Simulation summary

compound & method & result \\
\hline
rhombohedral GaBO$_3$ (10$\bar{1}$1) with a cubic SrS (100) overlayer & r²SCAN+rVV10 & work per unit area to separate the interface into two free surfaces 0.803 J/m²; smallest cross-interface atomic separation 2.34 Å; interface dipole potential step ΔV -1.60 eV \\
P63/mmc Hf(10-10) on Pm-3n Mo3Si(100) & r²SCAN+rVV10 & work per unit area to separate the interface into two free surfaces 5.05 J/m²; smallest cross-interface atomic separation 2.54 Å; contact potential difference Φ(Hf) − Φ(Mo$_3$Si) -0.128 eV \\